Computed values

Sc3MnNi6Cu6 (R3) | DFT (r2SCAN) | near-Fermi-level density of states (DOS, window half-width ≈ 0.4 eV): 0.499 states/eV per atom | degree of spin polarisation around EF: -11.04 % | maximum site-projected spin moment: 3.848 Bohr magnetons | mixing enthalpy with respect to R32 Sc2Ni3Cu3 and R32 Mn2Ni3Cu3: -4.374 meV atom⁻¹
HfSnPt2Te8 (P2/m) | DFT (LDA) | near-Fermi-level density of states (DOS, window half-width ≈ 0.4 eV): 0.406 states/eV per atom